At the PET-MAD-S 1.6 (machine-learned potential) level, YNbSe4 (C2/c) shows a volume of the unit cell (Z = 4) of 598.3 Å³.
According to GGA-PBEsol, Sr2Pd2TeSeO12 (C2) has a volume of the unit cell of 486.3 Å³, a number of formula units Z of 2 and a volume per atom of 13.51 Å³.
At the r²SCAN level, KMnO4 (R-3m) shows a volume of the unit cell (hexagonal axes, 36 atoms) of 644.0 Å³ and a volume per atom of 17.89 Å³.
At the PET-OMAD-S (machine-learned potential) level, Ga2CS (R3m) shows a volume of the unit cell (hexagonal axes) of 189.3 Å³ and a number of formula units Z of 3.